Calculated properties

[DFT (r2SCAN)] Ir7Al in Fm-3m: density of states within about 0.4 eV of the Fermi energy = 0.746 states/eV per atom